{"formula": "LaHTeSe", "sg": "Pm", "xc": "MS1", "unit cell volume [Å³]": 223.5, "number of atoms in the cell": 8, "volume per atom [Å³]": 27.94}
{"formula": "CeRu2Si2", "sg": "I4/mmm", "xc": "optB88-vdW", "unit cell volume [Å³]": 172.0, "number of formula units Z": 2, "volume per atom [Å³]": 17.20}